Simulation summary

Crystal & Space group & Functional & Result \\
\hline
orthorhombic AuCa$_{2}$N & Cmcm & r2SCAN & elastic constant (C44) 39.1 GPa; elastic constant (C55) 31.9 GPa; elastic constant (C66) 21.1 GPa \\
AlB2-type magnesium diboride & P6/mmm & r2SCAN & elastic constant (C11) 447 GPa; elastic constant (C12) 52.7 GPa; elastic constant (C13) 33.2 GPa; elastic constant (C33) 282 GPa; elastic constant (C44) 75.3 GPa \\